Within HSE06, LaCe3N4 (Cmmm) is found to have a largest unsigned sphere-projected magnetic moment among cerium sites of 0.87 Bohr magnetons.
Tb3FeGaS7 (P63) was studied in r2SCAN, where its rms displacement of S along c at 298 K equals 0.090 angstrom and its S RMS displacement ⊥ c at 298 K equals 0.091 angstrom.
The (10-10) surface of CoPtCu4 (P-3m1) (9.0 Å film) was studied in r2SCAN, where its magnetic moment equals 0.32 Bohr magnetons per atom.
Al2S2Te (I41md) was studied in evGW0@PBEsol, where its calculated band gap E_g equals 4.12 eV.